[r²SCAN] tetragonal Al3BaSr2Zn6 (#123): shear modulus μ = 31.4 GPa, tensile modulus = 76.3 GPa, negative ratio of transverse to axial strain = 0.21, crystallographic density D_x = 4.73 g/cm³, bulk modulus under hydrostatic loading = 44.3 GPa, elastic anisotropy (universal index) = 0.34
[r²SCAN+U] monoclinic MgNi4O9 (#13): shear modulus μ = 27 GPa, tensile modulus = 72 GPa